With HSE06, we obtain for tetragonal stannic fluoride (I4/mmm, no. 139) an E<sub>f</sub> of -2.48 eV/atom. Experiment gives it a formation enthalpy of -1188 kJ/mol (298.15 K).
With r²SCAN+rVV10, we obtain for orthorhombic Ba<sub>3</sub>I<sub>2</sub>P<sub>3</sub> (Pnma, no. 62) an E<sub>f</sub> of -1.52 eV/atom.
With PBEsol, we obtain for GaAl3BN5 (Cm) an E<sub>f</sub> of -1.14 eV/atom.
Calculations on Ba2SrZr2PbO9 (P-3m1) with AM05 (remark: doubtful: it includes the strain energy of another functional's geometry) yield an E<sub>f</sub> of -2.81 eV/atom.
Calculations on NbVW4 (P4/mmm) with r2SCAN yield an E<sub>f</sub> of -0.07 eV/atom.
Calculations on tetragonal Be<sub>3</sub>LiNaO<sub>4</sub> (I4/m, no. 87) with r2SCAN yield an E<sub>f</sub> of -2.58 eV/atom.
With r²SCAN+U, we obtain for trigonal MnNb<sub>2</sub>O<sub>9</sub>Ra<sub>3</sub> (P-3m1, no. 164) an E<sub>f</sub> of -3.08 eV/atom.
With vdW-DF2, we obtain for tetragonal CdSe<sub>4</sub>SnTl<sub>2</sub> (I-42m, no. 121) an E<sub>f</sub> of -0.48 eV/atom.
With r2SCAN, we obtain for tetragonal CoIn<sub>8</sub>Tm<sub>2</sub> (P4/mmm, no. 123) an E<sub>f</sub> of -0.35 eV/atom.
Calculations on rhombohedral AgBaGaMg (R3m, no. 160) with r2SCAN yield an E<sub>f</sub> of -0.30 eV/atom.
Calculations on orthorhombic ClFOSe (Pca2<sub>1</sub>, no. 29) with r²SCAN+D4 yield an E<sub>f</sub> of -1.01 eV/atom.
With SevenNet-l3i5 (machine-learned potential), we obtain for tetragonal Fe<sub>5</sub>Sb<sub>4</sub> (I4/m, no. 87) (remark: doubtful: it relaxed to a cell whose proportions differ from the given one's by over 8%) an E<sub>f</sub> of 0.01 eV/atom.